Compound	Symmetry	System	Method	Remark	Result	experimental value
Nowotny–Juza ZnLiN	-	-	DFT-PBEsol	-	lowest Γ-point phonon frequency excluding acoustic modes (imaginary reported as negative) 340.6 cm^-1; double refraction (n$_{e}$ − n$_{o}$) 0.000	-
SnPdZr	No. 216	-	DFT-PBEsol	-	lowest Γ-point phonon frequency excluding acoustic modes (imaginary reported as negative) 176.3 cm^-1; κ$_{l}$,avg (300 K) 15.41 W m-1 K-1; mean phonon thermal conductivity κ$_{ph}$ at 300 K, excluding phonon-isotope scattering 16.48 W m-1 K-1	-
BAsO$_{4}$	No. 82	lattice parameters set to BPO$_{4}$ values	DFT-PBEsol	-	lowest Γ-point phonon frequency excluding acoustic modes (imaginary reported as negative) 226.4 cm^-1	-
CaF2-type Al$_{2}$Pt	-	at p = 3 GPa	AM05	-	lowest Γ-point phonon frequency excluding acoustic modes (imaginary reported as negative) 253.9 cm^-1	-
AlZrCN	R3m	-	DFT-PBEsol	-	lowest Γ-point phonon frequency excluding acoustic modes (imaginary reported as negative) 166.6 cm^-1	-
HfSiC2	P-4m2	-2% uniaxial strain along [100]	DFT-PBEsol	-	lowest Γ-point phonon frequency excluding acoustic modes (imaginary reported as negative) 203.2 cm^-1	-
2H-WS2	P63/mmc	-2.25% uniaxial strain along [11-20]	GFN1-xTB (tight binding)	doubtful: it relaxed to a cell whose proportions differ from the given one's by over 8%	lowest Γ-point phonon frequency excluding acoustic modes (imaginary reported as negative) 22.19 cm^-1	-
calcite-type CdCO$_{3}$	-	-	DFT-PBEsol	-	lowest Γ-point phonon frequency excluding acoustic modes (imaginary reported as negative) 90.16 cm^-1; lattice thermal conductivity κ$_{⊥}$ (normal to c) at 300 K 4.461 W m-1 K-1; c-axis component of the lattice thermal conductivity tensor at 300 K 4.047 W m-1 K-1	-
rosiaite (PbSb$_{2}$O$_{6}$)	-	-	DFT (LDA)	-	lowest Γ-point phonon frequency excluding acoustic modes (imaginary reported as negative) 83.70 cm^-1	-
TaBe2	Fd-3m	-	DFT (r2SCAN)	-	lowest Γ-point phonon frequency excluding acoustic modes (imaginary reported as negative) 179.0 cm^-1; electron-phonon coupling strength λ 0.302; electron MFP at 300 K 6.050 nm	-
InScY$_{2}$N$_{4}$	No. 99	-	PET-OMAD-S (machine-learned potential)	-	lowest Γ-point phonon frequency excluding acoustic modes (imaginary reported as negative) 83.94 cm^-1	-
Nowotny–Juza ZnLiAs	-	at p = 12 GPa	DFT-PBEsol	-	lowest Γ-point phonon frequency excluding acoustic modes (imaginary reported as negative) 231.3 cm^-1; κ$_{l}$,avg (300 K) 16.91 W m-1 K-1; mean phonon thermal conductivity κ$_{ph}$ at 300 K, excluding phonon-isotope scattering 17.41 W m-1 K-1	-
CaCN2	R-3m	-	optB88-vdW	-	lowest Γ-point phonon frequency excluding acoustic modes (imaginary reported as negative) 235.8 cm^-1	-
TiNi2Sn	Fm-3m	at 2 GPa	DFT-PBEsol	-	lowest Γ-point phonon frequency excluding acoustic modes (imaginary reported as negative) 121.5 cm^-1	-
Bi$_{2}$Mg$_{2}$Cd	No. 164	-	PET-MAD-S 1.6 (machine-learned potential)	-	lowest Γ-point phonon frequency excluding acoustic modes (imaginary reported as negative) 52.22 cm^-1	-
zinc-blende CdTe	F-43m	+2% biaxial strain in the (001) plane	Stillinger-Weber (force field)	-	lowest Γ-point phonon frequency excluding acoustic modes (imaginary reported as negative) 165.8 cm^-1	-
GaInPAs	No. 160	(0001) biaxial strain, ε = -0.5%	GFN1-xTB (tight binding)	-	lowest Γ-point phonon frequency excluding acoustic modes (imaginary reported as negative) 33.76 cm^-1	-
half-Heusler CoTiSb	No. 216	at p = 2 GPa	DFT-PBEsol	-	lowest Γ-point phonon frequency excluding acoustic modes (imaginary reported as negative) 243.3 cm^-1; κ$_{l}$,avg (300 K) 26.57 W m-1 K-1; mean phonon thermal conductivity κ$_{ph}$ at 300 K, excluding phonon-isotope scattering 27.20 W m-1 K-1	CoTiSb (half-Heusler, F-43m) at ambient pressure: thermal conductivity 8.07 W/(m K) (300 K, lattice part, electronic part subtracted by Wiedemann-Franz law)
D022 Al$_{3}$Ti	No. 139	uniaxial strain ε = -0.8% along [001]	DFT-PBEsol	-	lowest Γ-point phonon frequency excluding acoustic modes (imaginary reported as negative) 206.0 cm^-1; phonon-limited basal-plane resistivity at 300 K 9.930 μΩ cm; 300 K lattice-scattering resistivity along c 10.50 μΩ cm; electron-phonon coupling strength λ 0.163; electron MFP at 300 K 15.06 nm	Al3Ti (I4/mmm): resistivity 20 μΩ cm (film, approximate value)
CuIr	No. 123	-	DFT-PBEsol	-	lowest Γ-point phonon frequency excluding acoustic modes (imaginary reported as negative) 176.1 cm^-1	-
GaAl2NAs2	I-4m2	-	DFT-PBEsol	-	lowest Γ-point phonon frequency excluding acoustic modes (imaginary reported as negative) 71.50 cm^-1	-
Ti$_{2}$HfCN$_{2}$	No. 164	-	PET-OMat-S (machine-learned potential)	-	lowest Γ-point phonon frequency excluding acoustic modes (imaginary reported as negative) 123.3 cm^-1	-
CdCl2-type CdBr2	R-3m	at 1 GPa	PBE+D3(BJ)	-	lowest Γ-point phonon frequency excluding acoustic modes (imaginary reported as negative) 80.57 cm^-1; κ$_{l}$,avg (300 K) 1.953 W m-1 K-1; lattice thermal conductivity κ$_{⊥}$ (normal to c) at 300 K 2.393 W m-1 K-1; mean phonon thermal conductivity κ$_{ph}$ at 300 K, excluding phonon-isotope scattering 1.961 W m-1 K-1	-
Mo$_{2}$AsN	No. 187	-	DFT-PBEsol	-	lowest Γ-point phonon frequency excluding acoustic modes (imaginary reported as negative) 178.8 cm^-1; phonon-limited basal-plane resistivity at 300 K 36.21 μΩ cm; 300 K lattice-scattering resistivity along c 19.41 μΩ cm; electron-phonon coupling strength λ 0.677; electron MFP at 300 K 3.704 nm	-